Simulation summary

HSE06 predicts that SrIn2As2 (P2/m) has a calculated E_g^dir of 0.88 eV and a calculated band gap including spin-orbit coupling of 0.87 eV.
HSE06 gives NpGe2F8 (C2/m) a calculated E_g^dir of 3.07 eV.
HSE06 predicts that RbPrSiTe4 (P21/m) (remark: 4f levels left out) has a calculated E_g^dir of 1.67 eV, a calculated band gap including spin-orbit coupling of 1.42 eV and a calculated minimum vertical band gap in the presence of SOC of 1.53 eV.
r2SCAN predicts that Ag2BeSnS4 (I-4) has a calculated E_g^dir of 1.41 eV.
HSE06 predicts that rhombohedral BaCN2 has a calculated E_g^dir of 3.28 eV and a calculated band gap including spin-orbit coupling of 3.28 eV.
HSE06 predicts that NaCd2ZnF8 (Cmmm) has a calculated E_g^dir of 0.93 eV.
HSE06 predicts that Ca2YAgTe4 (P2/m) has a calculated E_g^dir of 1.51 eV, a calculated band gap including spin-orbit coupling of 1.04 eV and a calculated minimum vertical band gap in the presence of SOC of 1.21 eV.
HSE06 predicts that Li2Al2TiSi3O12 (P21) has a calculated E_g^dir of 5.68 eV.
r2SCAN predicts that CuZnPtO4 (Imma) has a calculated E_g^dir of 1.47 eV and a calculated band gap including spin-orbit coupling of 1.36 eV.
HSE06 predicts that FrTcO4 (I41/amd) has a calculated E_g^dir of 5.02 eV, a calculated band gap including spin-orbit coupling of 5.02 eV and a calculated minimum vertical band gap in the presence of SOC of 5.02 eV.
HSE06 gives RbFeSeS (Immm) a calculated E_g^dir of 2.49 eV.
r2SCAN predicts that FrCuCoS2 (I-4m2) has a calculated E_g^dir of 1.06 eV and a calculated band gap including spin-orbit coupling of 0.72 eV.
HSE06 gives C22H28MnN4O6 (P-1) a calculated E_g^dir of 3.79 eV.
PBE0 gives Sr2Br3F13 (P-1) a calculated E_g^dir of 6.17 eV, a calculated band gap including spin-orbit coupling of 6.13 eV, a ρ_calc of 2.99 g/cm3 and an energy above the lowest-energy combination of other phases of 21 meV per atom.
HSE06 predicts that Nd3CuSnS7 (P63) (remark: 4f levels left out) has a calculated E_g^dir of 2.75 eV, a calculated band gap including spin-orbit coupling of 2.73 eV and a calculated minimum vertical band gap in the presence of SOC of 2.73 eV.
HSE06 gives CsCa(N3)3·H2O (P-1) a calculated E_g^dir of 5.41 eV and a calculated band gap including spin-orbit coupling of 5.41 eV.